Calculated properties

At the r²SCAN level, metanatrolite (Na2Al2Si3O10) (C2) (remark: signs depend on the cell's orientation) shows a SHG coefficient d16 of 0.11 pm/V, a SHG coefficient d14 of -0.08 pm/V, a SHG coefficient d22 of -0.08 pm/V and a SHG coefficient d23 of -0.04 pm/V.
According to r²SCAN, the zinc indium aluminum sulfide ZnInAlS4 (I-4) (remark: signs depend on the cell's orientation) has a SHG coefficient d14 of 10.8 pm/V and a SHG coefficient d31 of 2.37 pm/V.
According to r²SCAN, La3BiO4Se3 (Amm2) (remark: signs depend on the cell's orientation) has a SHG coefficient d31 of 49.9 pm/V, a SHG coefficient d32 of 11.2 pm/V and a SHG coefficient d33 of 8.19 pm/V.
At the r²SCAN level, niobium(V) oxybromide (P-421m) (remark: signs depend on the cell's orientation) shows a SHG coefficient d14 of 0.20 pm/V.
According to r²SCAN, Mg2SeS (P3m1) (remark: signs depend on the cell's orientation) has a SHG coefficient d31 of 0.99 pm/V, a SHG coefficient d33 of -0.25 pm/V and a SHG coefficient d22 of 0.00 pm/V.
At the r²SCAN level, the calcium magnesium bismuth phosphide CaMg2BiP (P3m1) (remark: signs depend on the cell's orientation) shows a SHG coefficient d33 of -39.7 pm/V, a SHG coefficient d31 of -17.9 pm/V and a SHG coefficient d22 of 16.2 pm/V.
According to r²SCAN, zinc(II) oxide (R3m) (remark: signs depend on the cell's orientation) has a SHG coefficient d33 of -23.8 pm/V, a SHG coefficient d31 of 10.1 pm/V and a SHG coefficient d22 of -5.16 pm/V.
According to r²SCAN, Ca2YSbO6 (R3) (remark: signs depend on the cell's orientation) has a SHG coefficient d33 of -1.63 pm/V, a SHG coefficient d22 of 1.20 pm/V, a SHG coefficient d31 of 0.24 pm/V and a SHG coefficient d11 of -0.01 pm/V.
According to r²SCAN, the lead zirconium titanium oxide Pb3Zr2TiO9 (P3m1) (remark: signs depend on the cell's orientation) has a SHG coefficient d33 of 11.5 pm/V, a SHG coefficient d22 of -5.48 pm/V and a SHG coefficient d31 of 1.84 pm/V.
According to r²SCAN, the scandium aluminum nitride ScAlN2 (Pmc21) (remark: signs depend on the cell's orientation) has a SHG coefficient d31 of 6.59 pm/V, a SHG coefficient d32 of 5.28 pm/V and a SHG coefficient d33 of -4.10 pm/V.